Computed values

## triclinic Hf2ON2 (space group P1), aluminum atom occupying a hafnium lattice site, site 1a at 0.3 0.04 0.75
r2SCAN with HSE06 band edges results
remark: further charges may be stable
no. of unpaired e⁻ (charge 0): 1
no. of unpaired e⁻ (charge -1): 0.00